DFT results

With r2SCAN+SOC, we obtain for electrons in PbAlO(BO3) (Pnma, orthorhombic) a thermoelectric power (TEP) at 600 K with doping of 1e+18 per cubic centimetre of -708 uV/K, a thermoelectric power (TEP) at 600 K with doping of 1e+19 per cubic centimetre of -510 uV/K, a thermoelectric power (TEP) at 600 K with doping of 1e+20 per cubic centimetre of -312 uV/K and a thermoelectric power (TEP) at 600 K with doping of 1e+21 per cubic centimetre of -123 uV/K. With HSE03, we obtain for In4GaP5 (I-4, tetragonal) a computed band gap of 1.42 eV. Measurements on Ga0.2In0.8P (alloy, F-43m) find a band gap of 1.54 eV (single crystal, 300 K, direct, absorption). With rVV10, we obtain for C15H15N3O2 (P-1, triclinic) (at 4 GPa) a harmonic average of the effective mass of holes over crystal directions of 2.240 m_0. Calculations on a (11-1)-oriented surface of zirconium(IV) molybdate (C2/c, monoclinic) (terminated by 2 O, with O beneath) with DFT-r2SCAN yield a position of filled surface states above the valence band edge of 0.28 eV and an azimuthally averaged tensile surface stress of 1.3 N/m. Calculations on Mg2GeSiN4 (Pmn21) with DFT-r2SCAN yield an elastic stiffness C11 of 370 GPa, an elastic stiffness C12 of 90.4 GPa, an elastic stiffness C13 of 72.4 GPa, an elastic stiffness C22 of 327 GPa, an elastic stiffness C23 of 113 GPa and an elastic stiffness C33 of 322 GPa. Calculations on a (10-11)-oriented surface of Sc5As3Te2 (R-3m, rhombohedral) with DFT-r2SCAN yield an E_surf of 1.00 J m-2. With DFT-r2SCAN, we obtain for MgFe6Sn6 (P6/mmm, hexagonal) a density of states at the Fermi level with spin-orbit coupling of 0.21 per eV per atom. With r2SCAN+rVV10, we obtain for C6H6N4NiS2 (P212121) an energy above the ground-state hull of 266 meV atom⁻¹, a cohesive energy of the solid of 4.74 eV/atom and a crystallographic density Dx of 1.83 g/cm^3.